Calculated properties

cubic Sr6SnO8 (Fm-3m) / r²SCAN + spin-orbit coupling / valence spin splitting 0.00 meV / valence spin splitting coefficient α 0.00 eV Å / conduction spin splitting 0.00 meV / conduction spin splitting coefficient α 0.00 eV Å
hexagonal ZnWN2 (P63/mmc), at 300 K / r²SCAN / median speed (heat carriers along the worst direction) 2.3 km/s / median lifetime (heat carriers along the worst direction) 8.0 ps
Ca6Ni5O15 (P21), at 300 K / r²SCAN+U / median speed (heat carriers along the best direction) 3.2 km/s / median lifetime (heat carriers along the best direction) 3.8 ps
SrCo2O4 (P21/m) / r²SCAN+U / gap slope with pressure 6.7 meV/GPa / computed gap slope with log volume -1.12 eV / computed least direct gap slope with log volume -1.12 eV / hydrostatic bulk modulus 168 GPa
cubic BaCaYSbO6 (F-43m), 121Sb Mössbauer spectrum / r²SCAN / isomer shift against InSb (Sb) 8.71 mm/s / quadrupole coupling (Sb) 0.00 mm/s
cubic CaCu3Ni4O12 (Im-3) / r²SCAN / Curie temperature 438 K / mean field temperature 609 K / Curie Weiss temperature 609 K / magnon bandwidth 895 meV
antiferrodistortive SrTiO3, Y_Sr, 1 in 8 / r²SCAN+rVV10 / substitution energy -0.38 eV
orthorhombic Ti5NbRh6 (Immm) / r²SCAN / colour CIELAB (L*) 79 / colour CIELAB (a*) 3 / colour CIELAB (b*) 4 / colour CIELAB (C*) 5
trigonal HfPt4Se7Te3 (P3m1), on the lattice of HfSn4Se7Te3 / r²SCAN+rVV10 / mean distance to the nearest neighbour 2.612 Å / mean distance from the Pt site to its 6 nearest neighbours 2.598 Å
monoclinic BiRuSe (P21/c), As_Se, in the growth that favours it most / r²SCAN with HSE06 band edges / formation energy with Fermi level at valence band top (charge 0) 0.77 eV / formation energy with Fermi level at valence band top (charge -1) 0.77 eV
hexagonal LaZnSi (P63/mmc) / MS-PBEl / volume 22.5 Å³/atom
tetragonal SrCaSF2 (I4mm), 1 + 1 superlattice / GGA-PBEsol / mean electron mass 0.71 m_e
monoclinic PbBiF5 (C2/c) / r²SCAN / energy of formation -2.49 eV/atom
hexagonal Hf2Ta3Ru (P63/mmc), 99Ru Mössbauer spectrum / r²SCAN / isomer shift against Ru metal (Ru) 0.22 mm/s / quadrupole coupling (Ru) 0.37 mm/s / field gradient Vzz (Ru) 4.83 ×10²¹ V/m² / field gradient's asymmetry (Ru) 0.00
rhombohedral Ca8AsP3I4 (R-3m), O_As / r²SCAN+rVV10 with HSE06 band edges (remark: further charges may be stable) / transition level above valence band (+1/0) 2.15 eV / transition level below conduction band (+1/0) 0.12 eV
trigonal CaZnSbBr (P-3m1) / r²SCAN / energy of formation -1.21 eV/atom
RbRhVCl6 (P312) / r²SCAN+U+rVV10 shifted to the HSE06 gap / refractive index at 589 nm (across c) 2.82 / refractive index at 589 nm (along c) 1.86
cubic Cu3HfSe4 (P-43m) / r²SCAN (remark: metallic, and in good metals electrons carry most of the heat) / bulk over shear modulus 1.93 / longitudinal sound speed 3.00 km/s / transverse sound speed 1.66 km/s / mean sound speed 1.85 km/s / Debye temperature 194 K / minimum lattice thermal conductivity 0.43 W/(m K)
wurtzite AlN (P63mc), C on N's site next to S on N's site / HSE06 (remark: C_N(+5) may not be converged) / binding energy (positive if they attract) (Fermi level at the valence band's top) -0.96 eV
monoclinic La2Co3Ru (Cm) / r²SCAN / field gradient Vzz (Ru) -6.11 ×10²¹ V/m² / field gradient's asymmetry (Ru) 0.85 / quadrupole coupling size (Ru) 67.9 MHz / highest NQR line (Ru) 18.4 MHz
monoclinic ordered PtSe1.4Te0.6 (Cm) / r²SCAN+D3(BJ) / density of states within about 0.4 eV of the Fermi level 0.282 states/eV per atom
FePtPaO6 (P-31c) / r²SCAN+U / net moment 0.00 μB/atom
HfTiNb14 (Cmmm) / r²SCAN / mean Bader basin volume (Hf) 16.9 Å³ / mean Bader basin volume (Ti) 12.5 Å³ / mean Bader basin volume (Nb) 18.7 Å³
rhombohedral Na4Y3TiS8 (R-3m) / r²SCAN / largest spin moment within a sphere 0.83 μB